{"compound": "CrMnIrSi", "space_group": "F-43m, no. 216", "method": "r²SCAN", "⟨V_Bader⟩(Cr) [Å³]": 10.4, "⟨V_Bader⟩(Mn) [Å³]": 9.7, "⟨V_Bader⟩(Ir) [Å³]": 19.4, "⟨V_Bader⟩(Si) [Å³]": 11.6}
{"compound": "SrIrIn4", "space_group": "Pmma, no. 51", "method": "r²SCAN", "⟨V_Bader⟩(Sr) [Å³]": 20.2, "⟨V_Bader⟩(Ir) [Å³]": 25.2, "⟨V_Bader⟩(In) [Å³]": 25.0}
{"compound": "K2AgCl3F", "space_group": "Immm", "method": "r2SCAN+rVV10", "⟨V_Bader⟩(K) [Å³]": 21.0, "⟨V_Bader⟩(Ag) [Å³]": 15.0, "⟨V_Bader⟩(Cl) [Å³]": 32.2, "⟨V_Bader⟩(F) [Å³]": 15.6}
{"compound": "Sc5MnIr6", "space_group": "Immm, no. 71", "method": "r²SCAN", "⟨V_Bader⟩(Sc) [Å³]": 9.3, "⟨V_Bader⟩(Mn) [Å³]": 10.8, "⟨V_Bader⟩(Ir) [Å³]": 22.8}
{"compound": "La5Si2Sb2", "space_group": "Cmce, no. 64", "method": "r2SCAN+rVV10", "⟨V_Bader⟩(La) [Å³]": 25.2, "⟨V_Bader⟩(Si) [Å³]": 31.2, "⟨V_Bader⟩(Sb) [Å³]": 41.8}
{"compound": "SrY3Al8", "space_group": "R3m, no. 160", "method": "r²SCAN", "⟨V_Bader⟩(Sr) [Å³]": 18.2, "⟨V_Bader⟩(Y) [Å³]": 17.6, "⟨V_Bader⟩(Al) [Å³]": 22.5}
{"compound": "Mg17PdZn11", "space_group": "Cm, no. 8", "method": "r²SCAN", "⟨V_Bader⟩(Mg) [Å³]": 7.7, "⟨V_Bader⟩(Pd) [Å³]": 40.6, "⟨V_Bader⟩(Zn) [Å³]": 32.0}
{"compound": "BaNiIrP2", "space_group": "I-4m2, no. 119", "method": "r²SCAN", "⟨V_Bader⟩(Ba) [Å³]": 25.5, "⟨V_Bader⟩(Ni) [Å³]": 11.9, "⟨V_Bader⟩(Ir) [Å³]": 19.6, "⟨V_Bader⟩(P) [Å³]": 19.7}
{"compound": "LaCu2As2O4Se2", "space_group": "C2/m, no. 12", "method": "r²SCAN", "⟨V_Bader⟩(La) [Å³]": 17.9, "⟨V_Bader⟩(Cu) [Å³]": 14.0, "⟨V_Bader⟩(As) [Å³]": 17.9, "⟨V_Bader⟩(O) [Å³]": 14.9, "⟨V_Bader⟩(Se) [Å³]": 27.8}
{"compound": "LaBi3", "space_group": "I4/mmm, no. 139", "method": "r2SCAN+rVV10", "⟨V_Bader⟩(La) [Å³]": 24.2, "⟨V_Bader⟩(Bi) [Å³]": 33.4}
{"compound": "Cu4Al3", "space_group": "R-3", "method": "r²SCAN", "⟨V_Bader⟩(Cu) [Å³]": 16.5, "⟨V_Bader⟩(Al) [Å³]": 7.5}
{"compound": "FeCuP6", "space_group": "C2/m, no. 12", "method": "r²SCAN", "⟨V_Bader⟩(Fe) [Å³]": 10.2, "⟨V_Bader⟩(Cu) [Å³]": 11.5, "⟨V_Bader⟩(P) [Å³]": 16.4}
{"compound": "AgZn7Al12", "space_group": "R-3, no. 148", "method": "r²SCAN", "⟨V_Bader⟩(Ag) [Å³]": 19.7, "⟨V_Bader⟩(Zn) [Å³]": 17.4, "⟨V_Bader⟩(Al) [Å³]": 15.1}
{"compound": "NaLa2USe6", "space_group": "R3, no. 146", "method": "r2SCAN+rVV10", "⟨V_Bader⟩(Na) [Å³]": 9.4, "⟨V_Bader⟩(La) [Å³]": 23.5, "⟨V_Bader⟩(U) [Å³]": 19.6, "⟨V_Bader⟩(Se) [Å³]": 38.0}
{"compound": "BiCd2O2(AsO4)", "space_group": "Cmc2_1, no. 36", "method": "r²SCAN", "⟨V_Bader⟩(Bi) [Å³]": 20.0, "⟨V_Bader⟩(Cd) [Å³]": 14.7, "⟨V_Bader⟩(As) [Å³]": 8.0, "⟨V_Bader⟩(O) [Å³]": 14.0}
{"compound": "CoGa", "space_group": "P2_1, no. 4", "method": "r²SCAN", "⟨V_Bader⟩(Co) [Å³]": 12.3, "⟨V_Bader⟩(Ga) [Å³]": 12.4}
{"compound": "La5IrAu2", "space_group": "Pbam", "method": "r²SCAN", "⟨V_Bader⟩(La) [Å³]": 26.5, "⟨V_Bader⟩(Ir) [Å³]": 33.6, "⟨V_Bader⟩(Au) [Å³]": 37.5}
{"compound": "UO3", "space_group": "P212121", "method": "r²SCAN", "⟨V_Bader⟩(U) [Å³]": 14.3, "⟨V_Bader⟩(O) [Å³]": 13.2}
{"compound": "Y5Al3", "space_group": "P6_3/mcm, no. 193", "method": "r²SCAN", "⟨V_Bader⟩(Y) [Å³]": 20.7, "⟨V_Bader⟩(Al) [Å³]": 39.3}
{"compound": "BaCa2O3", "space_group": "P-3m1, no. 164", "method": "r²SCAN", "⟨V_Bader⟩(Ba) [Å³]": 22.2, "⟨V_Bader⟩(Ca) [Å³]": 12.2, "⟨V_Bader⟩(O) [Å³]": 16.5}
{"compound": "ruthenium dioxide (RuO2)", "space_group": "Pbcn, no. 60", "method": "r²SCAN", "⟨V_Bader⟩(Ru) [Å³]": 10.6, "⟨V_Bader⟩(O) [Å³]": 10.2}
{"compound": "Pb8O5(PO4)2", "space_group": "C2/m, no. 12", "method": "r2SCAN+rVV10", "⟨V_Bader⟩(Pb) [Å³]": 23.9, "⟨V_Bader⟩(P) [Å³]": 2.9, "⟨V_Bader⟩(O) [Å³]": 14.3}
{"compound": "Cs2KInSb2", "space_group": "Ibam, no. 72", "method": "r2SCAN+rVV10", "⟨V_Bader⟩(Cs) [Å³]": 44.3, "⟨V_Bader⟩(K) [Å³]": 22.6, "⟨V_Bader⟩(In) [Å³]": 25.9, "⟨V_Bader⟩(Sb) [Å³]": 55.8}
{"compound": "Sc8Ni2In", "space_group": "C2/m", "method": "r²SCAN", "⟨V_Bader⟩(Sc) [Å³]": 15.7, "⟨V_Bader⟩(Ni) [Å³]": 34.6, "⟨V_Bader⟩(In) [Å³]": 43.9}